[DFT (r2SCAN)] Al2PdIr2CoTi2 in P-4m2: DOS at the Fermi level = 0.44 per eV per atom
[DFT (r2SCAN)] PdFe4Ti5 in P4/mmm: DOS at the Fermi level = 0.66 per eV per atom
[DFT (r2SCAN)] GaHo in Cmcm: DOS at the Fermi level = 0.54 per eV per atom
[r2SCAN+U] Cr2BiCaO8 in F222: DOS at the Fermi level = 0.14 per eV per atom
[DFT (r2SCAN)] In3Nb4Y2C3 in C2/c: DOS at the Fermi level = 0.44 per eV per atom
[DFT (r2SCAN)] IrCoY2 in Fm-3m: DOS at the Fermi level = 0.33 per eV per atom
[DFT (r2SCAN)] ZnIr2Sc in P4/mmm: DOS at the Fermi level = 0.56 per eV per atom
[DFT (r2SCAN)] CaMgInGa in F-43m: DOS at the Fermi level = 0.22 per eV per atom
[r2SCAN+rVV10] Zn2Rb2SbAs in P-6m2: DOS at the Fermi level = 0.009 per eV per atom
[r2SCAN+rVV10] NaCl-type ScSb: DOS at the Fermi level = 0.15 per eV per atom
[r2SCAN+U] RhNiAg2F8 in P2/m: DOS at the Fermi level = 0.19 per eV per atom
[DFT (r2SCAN)] Ag2PtCa5 in Pbam: DOS at the Fermi level = 0.53 per eV per atom
[DFT (r2SCAN)] Pd2InSb in P21/c: DOS at the Fermi level = 0.25 per eV per atom
[DFT (r2SCAN)] Pd4Ba2GeSb3 in P-4m2: DOS at the Fermi level = 0.52 per eV per atom
[DFT (r2SCAN)] Pt9NiNb2 in P4/mmm: DOS at the Fermi level = 0.49 per eV per atom
[DFT (r2SCAN)] Ga2PtY2 in C2/m: DOS at the Fermi level = 0.43 per eV per atom